Calculated properties

formula  space group  theory  volume [Å³ per atom]
Cl$_6$KLaPu  P$\bar{3}$1c  r2SCAN+U  34